First-principles data

r2SCAN+rVV10 predicts that In4GeS3 (space group Pmmn, No. 59) has a V_zz(Ge) of 2.85 ×10²¹ V/m², a η_Q(Ge) of 0.01, a magnitude of e²qQ/h at the Ge site of 13.5 MHz and a maximum germanium nuclear quadrupole resonance (NQR) frequency of 2.25 MHz.
HSE06 with spin–orbit coupling gives hole carriers in ZnGa2Te3S (space group P1, No. 1) a Seebeck coefficient (1e+18 cm⁻³ doping, 900 K) of 644 uV/K, a Seebeck coefficient (1e+19 cm⁻³ doping, 900 K) of 448 uV/K, a Seebeck coefficient (1e+20 cm⁻³ doping, 900 K) of 265 uV/K and a Seebeck coefficient (1e+21 cm⁻³ doping, 900 K) of 125 uV/K.
r²SCAN gives BaAlBO4 (space group Cm) a V/N of 13.6 Å^3/atom.
r2SCAN+rVV10 gives Tl2HfBr2Cl4 (space group C2/m) an energy above the convex hull of 2 meV atom⁻¹, an E_coh of 3.85 eV per atom, a density of 5.75 g/cm^3 and a formation energy with SOC of -1.632 eV per atom.
r2SCAN+rVV10 and r2SCAN gives BiSb3Te6 (space group Cm, No. 8) (remark: signs depend on the cell's orientation) a piezoelectric strain coefficient d31 of 1.5 pC/N, a piezoelectric strain coefficient d32 of -3.2 pC/N, a piezoelectric strain coefficient d33 of 3.6 pC/N and a piezoelectric strain coefficient d35 of -6.0 pC/N.
r2SCAN+rVV10 predicts that ruthenium diselenide (space group C2/m, No. 12) has an intensity reflection coefficient at 450 nm of 47 %, an intensity reflection coefficient at 550 nm of 47 %, an intensity reflection coefficient at 633 nm of 45 % and an intensity reflection coefficient at 650 nm of 44 %.
r2SCAN+rVV10 shifted to the HSE06 gap gives CsYGeSe3 (space group P21/m, No. 11) a refractive index (589 nm, 21° from c) of 2.52, a n (λ = 589 nm, E at 44° to a) of 2.62 and a n (E ∥ b, λ = 589 nm) of 3.73.
PET-OMat-S (machine-learned potential) predicts that AgRh4Ti5 (space group P4/mmm, No. 123) has a V/N of 15.5 Å^3/atom.
r²SCAN predicts that CaRh (space group Cmcm, No. 63) (remark: the magnetic order is undecided) has a total magnetic moment per atom of 0.00 Bohr magnetons per atom.
HSE gives rhodium replacing cobalt in ScMnCo2C (space group P2/m, No. 10) (1 in 12) an electronic DOS in a window of about ±0.4 eV centered on the Fermi energy of 0.211 states/eV per atom, an electron spin polarization in an energy window around E_F of 27.53 %, a total spin moment m_s of the cell of 34.02 μB and a largest atomic spin magnetic moment of 3.116 μB.
r²SCAN gives BeCdSi2As4 (space group I-4) a specific isochoric heat capacity c_v at T = 298 K of 0.365 J/g·K.
r²SCAN gives HfRh4Zn2Ge (space group P4/mmm, No. 123) a V_zz(Ge) of -1.14 ×10²¹ V/m², a η_Q(Ge) of 0.00, a magnitude of e²qQ/h at the Ge site of 5.40 MHz and a maximum germanium nuclear quadrupole resonance (NQR) frequency of 0.899 MHz.
r²SCAN gives DyIrGe (space group Pnma) a mean imaginary dielectric constant ε₂ due to interband transitions at wavelengths of 800 to 2500 nm of 23.
r2SCAN+rVV10 gives the 121Sb Mössbauer spectrum of La6Sb2PSe3 (space group C2/m) a Sb Mössbauer isomer shift with respect to InSb of 1.16 mm/s, a nuclear quadrupole coupling constant of antimony of -0.62 mm/s, a V_zz(Sb) of 1.41 ×10²¹ V/m² and a η_Q(Sb) of 0.13.
r²SCAN predicts that LaAlTeO6 (space group P-6c2) has a bulk modulus K of 150 GPa.
r²SCAN gives Ni2RhS4 (space group Imma) an elastic constant C11 of 154 GPa, an elastic constant C12 of 69.5 GPa, an elastic constant C13 of 57.3 GPa, an elastic constant C22 of 166 GPa, an elastic constant C23 of 58.6 GPa and an elastic constant C33 of 167 GPa.
r²SCAN predicts that Nb2Cu3Zn (space group P63/mmc, No. 194) has an intensity reflection coefficient at 450 nm of 56 %, an intensity reflection coefficient at 550 nm of 62 %, an intensity reflection coefficient at 633 nm of 63 % and an intensity reflection coefficient at 650 nm of 62 %.
r²SCAN predicts that the (001) orthorhombic lanthanum borate surface (top layer O, then La) has a γ_surf of 1.05 J/m2.
r2SCAN+rVV10 gives Li2ReCl6 (space group R-3, No. 148) an average volume of lithium atoms by Bader partitioning of 3.5 Å³, an average volume of rhenium atoms by Bader partitioning of 13.3 Å³ and an average volume of chlorine atoms by Bader partitioning of 28.4 Å³.
r2SCAN+rVV10 gives Cs2CaEuBi2 (space group P-4m2) a square root of the c-axis mean-square displacement (MSD) of Bi at 298 K of 0.142 angstrom and a Bi RMS displacement ⊥ c at 298 K of 0.135 angstrom.
r2SCAN+rVV10 predicts that P63/mmc BN(0001) on R-3m Bi2Te3(0001) has a work of separation W_sep of 0.281 J/m2, a minimum interfacial distance of 3.73 angstrom and an interface dipole of -0.189 eV.
r²SCAN gives Ti2CoIr2CuAl2 (space group P-4m2, No. 115) a largest local spin moment inside an integration sphere of 1.51 μB.
r²SCAN gives Co4InSe8 (space group F-43m) a modulus of rigidity of 12.1 GPa, an E of 34.2 GPa, a Poisson's ratio (μ) of 0.42, a density of 6.09 g/cm^3, a K of 67.5 GPa and a universal elastic anisotropy (A_U) of 0.40.
r2SCAN+rVV10 predicts that C5H12MgN2O9 (space group P-1) has a mean net atomic charge of N from Bader analysis of -1.36 e, a mean net atomic charge of H from Bader analysis of 0.59 e, a mean net atomic charge of Mg from Bader analysis of 1.77 e, a mean net atomic charge of C from Bader analysis of 1.12 e and a mean net atomic charge of O from Bader analysis of -1.29 e.